Calculations on Hf6CN2 (P-31m) with HSE06 yield a unit-cell volume (9 atoms) of 143.1 Å³.
With MS0, we obtain for CsZnAs (C2/m, No. 12) a unit-cell volume of 401.5 Å³, a number of atoms in the cell of 12 and a volume per atom of 33.46 Å³.
With rev-vdW-DF2, we obtain for chalcopyrite silver gallium selenide (I-42d, No. 122) a unit-cell volume of 402.9 Å³ and a number of formula units Z of 4.
Calculations on chalcopyrite copper aluminum disulfide with PBEsol yield a unit-cell volume of 289.2 Å³ and a number of formula units Z of 4.
With PBEsol, we obtain for Li2AgNbS4 (P-42m) a unit-cell volume (8 atoms) of 212.8 Å³.
Calculations on 3R-silver indium oxide with GAM yield a unit-cell volume (hexagonal axes, 12 atoms) of 191.0 Å³ and a volume per atom of 15.91 Å³.
Calculations on rubidium hexafluorostannate (P-3m1, No. 164) with SevenNet-0 (machine-learned potential) yield a unit-cell volume of 164.4 Å³ and a number of formula units Z of 1.
With r2SCAN, we obtain for ordered Zn0.25Hg0.75S (R3m, No. 160) a unit-cell volume (hexagonal axes, 24 atoms) of 585.7 Å³.